Simulation summary

SrFeO3 in #20 by r2SCAN+U shifted to the HSE06 gap => real part of the refractive index for E ∥ a at 589 nm 2.69, refractive index at 589 nm for light polarized along b 1.76, n (E ∥ c, λ = 589 nm) 3.56
α-KGdW2O8 by r2SCAN shifted to the HSE06 gap => refractive index n for 589 nm light polarised at 31° to the c axis 2.10, index of refraction at 589 nm along a principal axis tilted 32° from a 2.16, refractive index at 589 nm for light polarized along b 2.18 [measured: refractive index = 2.02 (at 800 nm)]
Li2CaMoF8 in #82 by r2SCAN+U shifted to the HSE06 gap => n(E ⊥ c) at 589 nm 1.61, n (E ∥ c, λ = 589 nm) 1.62
Ba3AgNbS6 in #167 by r2SCAN+rVV10 shifted to the HSE06 gap => n(E ⊥ c) at 589 nm 3.56, n (E ∥ c, λ = 589 nm) 3.41